Formula & Space group & Functional & Result \\
\hline
FeCu & I4$_1$/amd & PBE & conventional cell volume 94.55 Å³; number of formula units Z 4; volume per atom 11.82 Å³ \\
LiVN$_2$ & I$\bar{4}$2d & r2SCAN+rVV10 & unit cell volume (Z = 4) 177.9 Å³ \\
CuV2O6 & P4/mmm & r²SCAN & unit cell volume 482.9 Å³; number of atoms in the cell 18 \\
Ni$_2$HfTe$_3$ & P2$_1$/m & r2SCAN+rVV10 & cell volume V (Z = 2) 285.2 Å³; volume per atom 23.77 Å³ \\
Pb$_3$WO$_6$ & Cmc2$_1$ & PBE & unit-cell volume 825.6 Å³; number of atoms in the cell 40 \\
TlAlO$_2$ & Fd$\bar{3}$m & LDA & volume of the unit cell (Z = 8) 501.3 Å³ \\
BaAgAs & P6$_3$/mmc & PBE+D4 & volume of the unit cell 166.7 Å³; number of atoms in the cell 6 \\
frankdicksonite (BaF$_2$) & - & PBE & conventional cell volume (Z = 4) 246.4 Å³ \\
ordered CoSi$_{1.5}$Ge$_{0.5}$ & Pn$\bar{3}$m & PET-OMat-S (machine-learned potential) & volume of the conventional unit cell (12 atoms) 161.8 Å³ \\
C$_7$H$_{10}$B$_2$O$_5$ & P$\bar{1}$ & r2SCAN+rVV10 & cell volume V (Z = 2) 432.0 Å³; volume per atom 9.000 Å³ \\
Na2CdSn & P63/mmc & PBE & unit-cell volume (Z = 2) 226.2 Å³ \\
face-centered cubic Au & - & PET-MAD-S 1.6 (machine-learned potential) & volume of the unit cell 71.29 Å³; number of atoms in the cell 4 \\